DFT results

- Y5Ga2As (space group I4/mcm): r²SCAN magnetic polarization J 0.016 T, spin polarization at the Fermi level 3 %
- Fe₂AlO₅B (space group #55): r2SCAN+U magnetic polarization J 0.55 T
- rubidium potassium plutonium oxide (Rb₂KPu₃O₁₂) (space group #166): r²SCAN magnetic polarization J 0.037 T
- Rb3Cu2PdCl9 (space group P-3m1): r²SCAN magnetic polarization J 0.001 T, spin polarization at the Fermi level -75 %
- PdCsP₄O₁₂ (space group #4): r²SCAN magnetic polarization J 0.044 T
- ytterbium cobalt oxide (Yb₂Co₃O₈) (space group #5): r2SCAN+U magnetic polarization J 0.25 T
- iron protactinium oxide (Fe₂PaO₄) (space group #12): r2SCAN+U magnetic polarization J 0.83 T, spin polarization at the Fermi level -60 %
- CeB4 (space group P4/mbm): r²SCAN magnetic polarization J 0.056 T, spin polarization at the Fermi level 30 %
- CuSe3O9 (space group Cc): r²SCAN magnetic polarization J 0.058 T
- BiCrO4 (space group P21/c): r2SCAN+U+rVV10 magnetic polarization J 0.14 T
- Ni₅Cu₂Zn intermetallic (space group #139): r²SCAN magnetic polarization J 0.28 T, spin polarization at the Fermi level -48 %
- Hf₂MnFe intermetallic (space group #123): r²SCAN magnetic polarization J 0.57 T, spin polarization at the Fermi level -45 %